DFT results

Task: estimate the MACE-MPA-0 (machine-learned potential) result for SnSiC₂ (space group P-4m2).
Answer: unit cell volume 53.16 Å³, number of atoms in the cell 4 and volume per atom 13.29 Å³

Task: estimate the PET-OMat-S (machine-learned potential) result for Sn₂Cd₃Se₂Te₃ (space group R-3m).
Answer: unit cell volume (hexagonal axes) 844.6 Å³ and number of formula units Z 3

Q: What does Vashishta (force field) give for SiO₂ (space group R32)?
A: The unit cell volume (hexagonal axes, 27 atoms) is 420.9 Å³.

Task: estimate the HSE06 result for Ta₃CrAl₂C₂ (space group P3m1).
Answer: unit cell volume (Z = 1) 107.2 Å³

Task: estimate the r2SCAN result for La₆CuSe₅ (space group C2/m).
Answer: unit cell volume (Z = 2) 684.7 Å³

Q: What does r2SCAN give for CuGa₂Si₂ (space group R-3m)?
A: The unit cell volume (hexagonal axes, Z = 18) is 1614 Å³.

Task: estimate the PBE result for Cd₂SeTe (space group R3m).
Answer: unit cell volume (hexagonal axes) 401.4 Å³ and number of formula units Z 3

Q: What does r2SCAN give for dyscrasite (Ag₃Sb) (space group Pmm2)?
A: The unit cell volume (4 atoms) is 78.80 Å³.

Task: estimate the r2SCAN+rVV10 result for ThCoSn (space group P-62m).
Answer: unit cell volume 186.8 Å³ and number of atoms in the cell 9

Q: What does r2SCAN0 give for Ra₂MgCl₆ (space group Fm-3m)?
A: The unit cell volume is 951.1 Å³, the number of atoms in the cell is 36 and the volume per atom is 26.42 Å³.

Q: What does r2SCAN give for Sr₅Pb₃ (space group I4/mcm)?
A: The unit cell volume is 1252 Å³ and the number of formula units Z is 4.

Q: What does PBEsol give for Sr₂AgSb (space group R-3m)?
A: The unit cell volume (hexagonal axes) is 357.6 Å³ and the number of atoms in the cell is 12.

Q: What does MACE-MPA-0 (machine-learned potential) give for Ga₅P₂As₃ (space group I-4m2)?
A: The unit cell volume is 450.0 Å³ and the number of formula units Z is 2.

Task: estimate the PET-OMat-S (machine-learned potential) result for Fe₂PdPt (space group P3m1).
Answer: unit cell volume (4 atoms) 55.86 Å³ and volume per atom 13.97 Å³

Q: What does r2SCAN+U give for rosiaite-type MnSb₂O₆?
A: The unit cell volume (9 atoms) is 109.9 Å³.

Q: What does PBE give for Ho₃Sm₅Fe₂Au₂ (space group F-43m)?
A: The unit cell volume (96 atoms) is 2384 Å³ and the volume per atom is 24.83 Å³.

Task: estimate the r2SCAN result for CuInSe2 (space group R-3m).
Answer: unit cell volume (hexagonal axes, 12 atoms) 243.0 Å³ and volume per atom 20.25 Å³

Task: estimate the r2SCAN result for In₃Ga₂B₂P₇ (space group R3m).
Answer: unit cell volume (hexagonal axes) 843.0 Å³, number of formula units Z 3 and volume per atom 20.07 Å³

Q: What does r2SCAN give for CaMg₃Ge₈O₂₀ (space group Pm)?
A: The unit cell volume (32 atoms) is 329.6 Å³.

Task: estimate the PBE result for MgHg₂ZnO₄ (space group Pmmm).
Answer: unit cell volume 103.8 Å³ and number of formula units Z 1

Q: What does rigid-ion Morse (force field) give for SnSiO₄ (space group P6₃) (remark: doubtful)?
A: The unit cell volume is 270.4 Å³ and the number of atoms in the cell is 12.

Q: What does PBEsol give for Lu₂NiZn (space group Amm2)?
A: The unit cell volume (8 atoms) is 154.5 Å³.

Q: What does r2SCAN give for IrCu₂Al (space group R3m)?
A: The unit cell volume (hexagonal axes) is 306.3 Å³ and the number of atoms in the cell is 24.

Q: What does r2SCAN-L give for CaCrRh₂ (space group P4/mmm)?
A: The unit cell volume is 66.38 Å³ and the number of formula units Z is 1.